According to DFT (r2SCAN), CaLaCo$_{4}$Ge$_{4}$ (No. 123) has a convex hull distance ΔE$_{hull}$ of 8 meV per atom, an energy of cohesion of 4.50 eV/atom, a D(E$_{F}$) of 0.51 per eV per atom, a bare linear specific-heat coefficient γ$_{b}$ of 11.9 mJ/(mol K²) and a crystal density of 6.96 g/cc.
According to PBEsol+DMFT, Pt5NiSnSi2 (I-4m2) (on the lattice of Pt5NiGeSi2) has a Sommerfeld coefficient of 6.768 mJ/(mol K²).
At the r²SCAN+rVV10 level, Nb$_{3}$ICl$_{7}$ (No. 156) shows an entropy of lattice vibrations at 50 K of 31 J/(mol K), an entropy of lattice vibrations at 100 K of 100 J/(mol K), an entropy of lattice vibrations at 200 K of 232 J/(mol K), an entropy of lattice vibrations at 298 K of 328 J/(mol K), an entropy of lattice vibrations at 600 K of 510 J/(mol K) and an entropy of lattice vibrations at 1000 K of 649 J/(mol K).
At the DFT (r2SCAN) level, ZrTiB$_{4}$ (No. 191) shows a convex hull distance ΔE$_{hull}$ of 19 meV per atom, an energy of cohesion of 6.93 eV/atom, a D(E$_{F}$) of 0.11 per eV per atom, a bare linear specific-heat coefficient γ$_{b}$ of 1.56 mJ/(mol K²) and a crystal density of 5.37 g/cc.
According to DFT (r2SCAN), NdFeSi2 (Cmcm) has a convex hull distance ΔE$_{hull}$ of 6 meV per atom, a D(E$_{F}$) of 0.38 per eV per atom, a bare linear specific-heat coefficient γ$_{b}$ of 3.60 mJ/(mol K²), a crystal density of 6.00 g/cc and a total magnetization excluding 4f moments of 0.00 μB per formula unit.
At the DFT (r2SCAN) level, Mn$_{2}$Pt$_{5}$Ge (No. 55) shows a convex hull distance ΔE$_{hull}$ of 0.0 meV per atom, an energy of cohesion of 5.42 eV/atom, a D(E$_{F}$) of 0.15 per eV per atom, a bare linear specific-heat coefficient γ$_{b}$ of 2.80 mJ/(mol K²), a crystal density of 16.07 g/cc and an energy of formation including the spin-orbit interaction of -0.548 eV/atom.
At the DFT (r2SCAN) level, Ba$_{3}$ZnSb$_{2}$O$_{9}$ (No. 164) shows an entropy of lattice vibrations at 50 K of 26 J/(mol K), an entropy of lattice vibrations at 100 K of 99 J/(mol K), an entropy of lattice vibrations at 200 K of 244 J/(mol K), an entropy of lattice vibrations at 298 K of 360 J/(mol K), an entropy of lattice vibrations at 600 K of 594 J/(mol K) and an entropy of lattice vibrations at 1000 K of 778 J/(mol K).
At the DFT (r2SCAN) level, VCr$_{3}$ (No. 63) shows a convex hull distance ΔE$_{hull}$ of 27 meV per atom, an energy of cohesion of 3.76 eV/atom, a D(E$_{F}$) of 0.57 per eV per atom, a bare linear specific-heat coefficient γ$_{b}$ of 5.32 mJ/(mol K²) and a crystal density of 6.67 g/cc.